formula	space group	lab value	method	E_form [eV per atom]
IrScTe	F-43m, no. 216	-	r2SCAN	-1.0
platinum disulphide	R-3m, no. 166	PtS2 (P-3m1): formation enthalpy -108.8 kJ/mol, or -0.3759 eV/atom	HSE06+D3	-0.4
ZrBaO2	P3m1, no. 156	-	r2SCAN	-2.6
rock-salt TaC	Fm-3m	formation enthalpy -146.4 kJ/mol (single crystal, 298 K)	PBE	-0.6
nickel(II) metavanadate	C2/c, no. 15	-	r2SCAN+U	-2.1
SrY4S5	R-3m	-	PET-OMat-S (machine-learned potential)	-2.0
Fe3RhTa4	P4/mmm, no. 123	-	r2SCAN+rVV10	-0.1
MnGdKS3	Cmcm, no. 63	-	r2SCAN+rVV10	-1.8
CoNi3Si2	P-6m2	-	PET-OMat-S (machine-learned potential)	-0.5
TiNiPt2Al2	Amm2	-	PET-OMat-S (machine-learned potential)	-0.8
NpAgNaS3	P2_1/m, no. 11	-	r2SCAN	-1.4
lutetium monosilicide	Cmcm, no. 63	-	RPBE	-0.8
Zr2CaSO8	Cmmm, no. 65	-	PBEsol	-2.5
Ta5TiC3	C2/m, no. 12	-	r2SCAN	-0.6
Y4PbN3	P6_3/mmc, no. 194	-	r2SCAN	-1.6
Cu2RhY2	C2/m, no. 12	-	r2SCAN	-0.4